DFT results

Task: estimate the DFT-r2SCAN result for trigonal barium borophosphate (BaBPO5) (P3_221, #154).
Answer: magnetic moment 0.00 μB/formula unit

Task: estimate the DFT-r2SCAN result for tetragonal SrLaCu2Ge2N2 (P4mm, #99).
Answer: net magnetic moment 0.00 μB per formula unit

Task: estimate the HSE12s result for Fe4Ge (I4/m).
Answer: total magnetic moment 11.90 μB/formula unit

Q: What does DFT-r2SCAN give for tetragonal CrWFe2Ga4Ge4 (I-42m, #121) (remark: another spin order may be lower)?
A: The total spin moment per formula unit is 5.75 μB.

Task: estimate the BEEF-vdW result for Ti5NbCo4 (P4/mmm).
Answer: net moment 3.15 μB/formula unit

Q: What does r²SCAN+U give for CsMnCl4 (P21/c)?
A: The magnetic moment is 0.00 μB/formula unit.

Q: What does HSE06+D3 give for tetragonal ZnSiBi2 (I-42d, #122)?
A: The total magnetic moment is 0.00 μB/formula unit.

Task: estimate the DFT-r2SCAN result for Ho4Pt9Al24 (P-1) (remark: 4f moments left out).
Answer: total spin moment 0.00 μB/formula unit